Ruddlesden-Popper Ba2ZrO4 in I4/mmm, O-site vacancy
functional: the study of a defect in DD-RSH-CAM (with r²SCAN's lattice and size correction)
defect's deepest level by DD-RSH-CAM, from the nearer band edge: 2.16 eV
anion vacancy's donor level below the conduction-band bottom, by DD-RSH-CAM: 0.95 eV